Simulation summary

Compound; Space group; Theory; Remark; Result
Ca4MnO5 (calcium manganese oxide); Cm; r2SCAN+U; -; conventional cell volume (Z = 4) 552.0 Å³
ZrNb2O7 (zirconium niobium oxide); C2/c; DFT-r2SCAN; -; "unit cell volume 495.6 Å³; number of formula units Z 4"
intermetallic Mo6Mn4CoPd; I4/mmm; DFT-PBEsol; -; cell volume V (Z = 2) 318.4 Å³
Nb3Si2Se6F6; P321; optB86b-vdW; -; "cell volume (17 atoms) 350.9 Å³; volume per atom 20.64 Å³"
K2NiF5 (potassium nickel fluoride); P4/mmm; r2SCAN+U; -; conventional cell volume (8 atoms) 128.6 Å³
BaSrPt2Sn6; Amm2; r2SCAN+SOC; -; "unit cell volume 533.3 Å³; number of formula units Z 2"
Mg2HgTe3 (magnesium mercury telluride); Cc; r2SCAN+rVV10; -; "volume of the unit cell 811.4 Å³; number of atoms in the cell 24"
Li2WO4; I41/amd; DFT-r2SCAN; -; "unit cell volume (112 atoms) 1193 Å³; volume per atom 10.65 Å³"
SrCa2AsN; Pnma; DFT-r2SCAN; -; "volume of the conventional unit cell (20 atoms) 460.4 Å³; volume per atom 23.02 Å³"
intermetallic Fe2Rh3Au3Al4; I4/mmm; MACE-MPA-0 (machine-learned potential); doubtful: it relaxed to a cell whose proportions differ from the given one's by over 8%; unit cell volume (Z = 2) 349.4 Å³
MgAlTi6N8; Fm-3m; DFT-r2SCAN; -; "cell volume 600.3 Å³; number of atoms in the cell 64"
La2FeAlO6 (lanthanum iron aluminum oxide); P4/mmm; DFT-PBEsol; -; conventional cell volume (Z = 1) 108.4 Å³
RbKO; Pnma; DFT-r2SCAN; -; "unit-cell volume 255.2 Å³; number of formula units Z 4"
GdGa3O6 (gadolinium gallium oxide); C2/m; DFT-PBEsol; -; "volume of the unit cell 250.0 Å³; number of formula units Z 2; volume per atom 12.50 Å³"
TlAgSe2; P-31m; DFT (LDA); it relaxed far from the starting structure; unit-cell volume (Z = 6) 631.2 Å³
In4NPAs2; R3m; MACE-MPA-0 (machine-learned potential); -; "unit-cell volume (hexagonal axes) 602.9 Å³; number of formula units Z 3; volume per atom 25.12 Å³"
TiGeO4; Cmmm; PBE+U; -; "cell volume (Z = 2) 125.7 Å³; volume per atom 10.47 Å³"
GaAlSe3 (gallium aluminum selenide); R3c; DFT-PBEsol; -; "cell volume V (hexagonal axes, 30 atoms) 623.7 Å³; volume per atom 20.79 Å³"
ordered ZnS0.2Te0.8; R3m; PET-MAD-S 1.6 (machine-learned potential); -; "volume of the unit cell (hexagonal axes) 800.6 Å³; number of atoms in the cell 30; volume per atom 26.69 Å³"
In2SbBi; P4mm; PBE+D3(BJ); -; "unit cell volume (Z = 1) 113.5 Å³; volume per atom 28.36 Å³"
intermetallic Cu3Sn2; C2/m; DFT-r2SCAN; -; conventional cell volume (10 atoms) 169.4 Å³
corundum-type Ti2O3; R-3c; DFT-r2SCAN; -; "unit cell volume (hexagonal axes) 311.2 Å³; number of formula units Z 6"
HfSnS4 (hafnium tin sulfide); P3m1; PBE+D3(BJ); -; "conventional cell volume 133.4 Å³; number of formula units Z 1"
Hf3GeO8; Cmmm; DFT-PBEsol; -; unit cell volume (Z = 2) 248.0 Å³
ordered HfGe0.5Si1.5N4; Pm; PET-OMAD-S (machine-learned potential); -; unit cell volume (14 atoms) 175.7 Å³
intermetallic Sc3Ni3Al; Cmcm; DFT-r2SCAN; -; cell volume (28 atoms) 452.8 Å³
Pd2TeSe3; P21; DFT-PBEsol; -; unit-cell volume (12 atoms) 245.0 Å³
CsTl2NbTe4 (cesium thallium niobium telluride); I-42m; PET-OMat-S+D3(BJ) (machine-learned potential); -; volume of the conventional unit cell (16 atoms) 611.9 Å³
intermetallic LaNb2Ru3; P4/mmm; HSE03; -; "unit cell volume 106.9 Å³; number of atoms in the cell 6"
TaNbS4 (tantalum niobium sulfide); P-6m2; PBE+D3(BJ); -; "unit-cell volume 113.0 Å³; number of formula units Z 1"
Hf6WSi; Pm-3; DFT-PBEsol; -; "unit cell volume 153.7 Å³; number of atoms in the cell 8; volume per atom 19.21 Å³"
NiSi (nickel silicide); Fm-3m; DFT-PBEsol; -; unit-cell volume (Z = 4) 102.8 Å³